Simulation summary

Within optB86b-vdW, NaAuC$_2$ (No. 12) is found to have a volume of the unit cell of 143.2 Å³, a number of atoms in the cell of 8 and a volume per atom of 17.90 Å³.